Simulation summary

Crystal  Symmetry  Method  Total EPC strength
Ti6GeC4As  P-6m2  linear response in r²SCAN  0.32
titanium carbide (Ti8C5)  R-3m  linear response in r²SCAN  0.18
calcium cobalt silicide (CaCoSi2)  P2_1/m  linear response in r²SCAN  0.24
Sc5Ti3N8  R-3m  linear response in r²SCAN  0.38